First-principles data

formula, space group, case, method, remark, result
BeSiS3, I-42d, -, r2SCAN+rVV10, -, shear modulus 44 GPa; Young's modulus 107 GPa
Cd2AsCl2, P21/c, -, r2SCAN+rVV10, -, bulk modulus 40 GPa
Zn2V4O9, C2/c, -, r2SCAN+U, the magnetic order is undecided, magnetic moment 0.0 μB/atom
Li2LaTa2O7, I4/mmm, -, DFT (r2SCAN), -, quadrupole coupling size (La) 3.74 MHz; highest NQR line (La) 0.802 MHz; field gradient Vzz (Ta) -5.08 ×10²¹ V/m²; field gradient's asymmetry (Ta) 0.00; quadrupole coupling size (Ta) 389 MHz; highest NQR line (Ta) 83.4 MHz
Zn2TeSe, P-4m2, -, r2SCAN+SOC, -, "undoped Seebeck coefficient (a, 900 K) -413 μV/K; undoped Seebeck coefficient (c, 900 K) -494 μV/K"
K2MgPbTe4, I-42m, -, DFT (r2SCAN), -, volume 35 Å³/atom
sudovikovite (PtSe2), -, "Se 3d core-level photoemission, reference: 2H-NbSe2, in space group 194", DFT (r2SCAN), -, binding energy from the Fermi level 54.34 eV; binding energy shift 1.24 eV; initial state part of the shift 1.41 eV; screening part of the shift -0.17 eV
CrPd2Si3, Pmc21, -, DFT (r2SCAN), -, plasma frequency 2.66 eV; rms Fermi velocity 4.45 ×10⁵ m/s; resistivity times mean free path 34.6 ×10⁻¹⁶ Ω m²; lowest plasma frequency 1.57 eV; highest plasma frequency 3.56 eV; resistivity times mean free path along best axis 22.7 ×10⁻¹⁶ Ω m²
CaCu5-type SrCu5, P6/mmm, -, DFT (r2SCAN), -, colour CIELAB (L*) 82; colour CIELAB (a*) 0.00; colour CIELAB (b*) 6; colour CIELAB (C*) 6
SrAg2InGa, Imm2, -, r2SCAN+SOC, -, calculated band gap 0.0 eV
La2CuSi3, Fmmm, -, DFT (r2SCAN), -, interband ε2 (3 eV) 15; interband ε2 (5 eV) 8.8
Cu2FeInSe4, I-42m, -, r2SCAN+rVV10, -, shear modulus 22 GPa; Young's modulus 59 GPa
CaRh5Sb2, Immm, -, DFT (r2SCAN), -, width of hyperbolic range 0.00 eV; mean interband ε2 from 800 to 2500 nm 39
ScInTe3, R3m, gap: own, "MPB, on r2SCAN with the gap of HSE06", the shortest wavelength that was tried, shortest wavelength at which a waveguide's dispersion is anomalous 1098 nm
Cs2Mg5Sn3, I4/mmm, -, DFT (r2SCAN), -, permittivity at 633 nm (ε1) 16; permittivity at 633 nm (ε2) 23
Sr5YTe6, C2/m, -, r2SCAN+rVV10, -, elastic constant (C46) 13.9 GPa
MoPdPt6, P4/mmm, -, DFT (r2SCAN), -, states at the Fermi level per eV per atom of its element (Mo 4d) 1.06; states at the Fermi level per eV per atom of its element (Pd 4d) 0.70; states at the Fermi level per eV per atom of its element (Pt 5d) 0.80
KBiVCl6, P-31c, -, r2SCAN+U+rVV10, -, other spins edge below the valence band top 1.96 eV; other spins edge above the conduction band bottom 0.04 eV
NiMnFeSe3, P21/m, -, r2SCAN+rVV10, -, states at the Fermi level per eV per atom of its element (Ni 3d) 0.94; states at the Fermi level per eV per atom of its element (Mn 3d) 0.22; states at the Fermi level per eV per atom of its element (Fe 3d) 0.79; states at the Fermi level per eV per atom of its element (Se 4p) 0.35
TiP2, Pnma, -, DFT (r2SCAN), -, "rms displacement at 298 K (Ti, a) 0.059 Å; rms displacement at 298 K (Ti, b) 0.060 Å; rms displacement at 298 K (Ti, c) 0.056 Å; rms displacement at 298 K (P, a) 0.067 Å; rms displacement at 298 K (P, b) 0.067 Å; rms displacement at 298 K (P, c) 0.064 Å"
Mg3Rh5Si6, Pmmn, -, DFT (r2SCAN), -, absorption of a small sphere in water (400 to 700 nm) 18 μm²/μm³; absorption of a small sphere in water (700 to 1350 nm) 5.0 μm²/μm³
TiTa3C4, I4/mmm, -, DFT (r2SCAN), -, density 12.19 g/cm³; energy above competing phases 0 meV/atom; cohesive energy 8.19 eV/atom; states at Fermi level 0.30 per eV per atom
NbMoN2, Pnnm, -, DFT (PBEsol), without LO-TO splitting, highest zone-center phonon 621 cm-1
TaSb3S8, R-3m, -, hybrid DFT (HSE06), -, calculated band gap with spin-orbit coupling 0.00 eV